Formula, Symmetry, System, Method, Remark, Result
Hg3CdS2Se2, Cmm2, -, Stillinger-Weber (force field), -, frequency of the lowest Γ-point optical mode (negative values denote imaginary frequencies) 69.36 cm^-1
PdRh2Sc3, No. 123, -, DFT-r2SCAN, -, ⟨q_Bader⟩(Sc) 1.58 e; ⟨q_Bader⟩(Rh) -1.64 e; ⟨q_Bader⟩(Pd) -1.46 e
WMoS4, Cmm2, "S vacancy, site 4e at 0 0.12 0.33, in the growth that favours it most", r2SCAN+rVV10 with HSE06 band edges, -, "defect formation energy ΔH_D,q (q = 0, E_F = E_V) 1.64 eV; defect formation energy ΔH_D,q (q = -1, E_F = E_V) 2.54 eV; defect formation energy ΔH_D,q (q = -2, E_F = E_V) 4.18 eV"
Pd4AlGe3, Cm, -, DFT-r2SCAN, -, heat of formation -0.40 eV/atom
P63/mmc Nb4AlC3(0001) on Pmc21 AlGaN2(100) [wurtzite (11-20)], -, -, r2SCAN+rVV10, -, shortest interfacial contact distance 2.21 Å; interface dipole barrier 0.401 eV
Au3La2Sb, No. 25, -, DFT-r2SCAN, -, unscreened intraband plasma energy 3.03 eV; minimum unscreened ħω_p over polarizations 2.02 eV; lowest plasmon frequency 12.02 eV; solar absorptance at zero transmittance 50 %; luminous transmittance T_lum for a 10 nm thin film 30 %; spectral extent of optical hyperbolicity 0.00 eV
TlNaRb2Br4, No. 10, -, r2SCAN+rVV10, -, E above hull 38 meV atom⁻¹; cohesive energy per atom 3.03 eV/atom; theoretical density 4.20 g/cm3; DFT+SOC formation energy -1.620 eV/atom
GaNiV4C2, No. 187, -, r2SCAN+rVV10, -, density of electronic states g(E) within roughly 0.2 eV on either side of the Fermi level 0.569 states/eV per atom
perovskite ScGdO3, -, at 600 K, DFT-r2SCAN, -, κ_lat 2.1 W/(m·K); lattice thermal conductivity κ_l in the absence of isotopic disorder 2.1 W/(m·K); κ_L at 100 nm grain size 1.8 W/(m·K); thermal diffusivity of the lattice 0.68 mm²/s; isochoric volumetric heat capacity 3.11 MJ/(m³ K); mode-heat-capacity-weighted average anharmonic linewidth as a percentage of frequency 6.5
PaNS, P4/nmm, -, DFT-r2SCAN, -, elastic stiffness C11 303 GPa; elastic stiffness C12 99.6 GPa; elastic stiffness C13 106 GPa; elastic stiffness C33 204 GPa; elastic stiffness C44 63.9 GPa; elastic stiffness C66 118 GPa
Ni8In2Sb, C2/m, -, DFT-r2SCAN, -, number of electrons in occupied 3d states per Ni atom 8.9; DOS-weighted average of E − E_F over occupied Ni 3d states -1.72 eV; number of electrons in occupied 5s states per In atom 1.2; DOS-weighted average of E − E_F over occupied In 5s states -6.87 eV; number of electrons in occupied 5p states per In atom 2.5; DOS-weighted average of E − E_F over occupied In 5p states -4.05 eV
Au3KGeS4, No. 19, -, DFT-r2SCAN, -, theoretical density 5.91 g/cm3; cohesive energy per atom 3.48 eV/atom
Ta2MnF12, No. 2, -, r2SCAN+U+rVV10, -, effective DOS N_v (T = 300 K) 2.2e+21 cm^-3; ΔE to next VB (same spin) 0.09 eV; energy separation between the spin-up and spin-down valence-band maxima 2.81 eV
TiAu3Te4, No. 215, -, DFT-r2SCAN, -, phonon energy ħω below which 50% of the resistivity ρ(77 K) arises 5.2 meV
Cd5OS4, I-4m2, interstitial S, r2SCAN with HSE06 band edges, -, ZPL for capture of a valence-band hole (initial charge state 0) 1.01 eV; classical hole capture barrier from the configuration coordinate diagram (initial charge 0) 0.06 eV
CuNi, No. 141, -, DFT-r2SCAN, -, magnitude of the Cu quadrupole coupling constant 4.26 MHz; Cu NQR frequency ν_NQR (highest line) 2.13 MHz
CsGaTe2, P41212, -, r2SCAN+rVV10, -, bulk modulus B 21 GPa
CaSrO2 (001) surface, No. 141, "top layer O, then SrCa, from the bulk band edges", DFT-HSE06, -, surface ionization potential 4.66 eV
Sr2ZnMoO6, I4/m, interstitial H, r2SCAN with HSE06 band edges, further charges may be stable, (+/0) thermodynamic transition level above the valence band edge 3.05 eV; donor ionization energy (+/0) 0.59 eV
Na3SbO3, No. 217, Te-on-Sb substitution (Te_Sb), r2SCAN with HSE06 band edges, -, unpaired electron count at charge +1 0.00; unpaired electron count at charge 0 1; unpaired electron count at charge -1 0.00
Co8Mg, No. 139, -, DFT-r2SCAN, -, small-sphere absorption in water over the 400–700 nm range 15 μm²/μm³; small-sphere absorption in water over the 700–1350 nm range 4.2 μm²/μm³
LaMgNi10, Pmmm, -, DFT-r2SCAN, -, shortest Ni–Ni distance 2.36 Å; nearest-neighbour Mg–Ni distance 2.65 Å; nearest-neighbour La–Ni distance 2.86 Å
ZnAu2Sc3, No. 164, -, DFT-r2SCAN, -, bulk modulus B 103 GPa
Ni2Zr2Hf, No. 127, -, DFT-r2SCAN, -, wavelength at the reflectance minimum 400 nm; reflectance R(λ_dip) 46 %